Simulation summary

## Ba8Ge2Si [#12]
r2SCAN results
ΔH_f: -0.39 eV atom⁻¹